Computed values

InGaO₃(0001)/K₂SO₄(100) heterojunction
functional: r²SCAN+rVV10 with HSE06 band edges
valence band offset (InGaO₃ relative to K₂SO₄): -0.299 eV
conduction band offset (InGaO₃ relative to K₂SO₄): -4.58 eV